Simulation summary

isotropic Eliashberg theory in r2SCAN run on C₃N₂NbTi₄ (space group Immm) finished: Tc from the isotropic Eliashberg equations using r2SCAN with any SOC correction applied = 6.0 K
isotropic Eliashberg theory in r2SCAN run on Sc4BS3 (space group Cmmm) finished: Tc from the isotropic Eliashberg equations using r2SCAN with any SOC correction applied = 0.0 K
isotropic Eliashberg theory in r2SCAN run on MgOY₃ (space group Pm-3m) finished: Tc from the isotropic Eliashberg equations using r2SCAN with any SOC correction applied = 0.0 K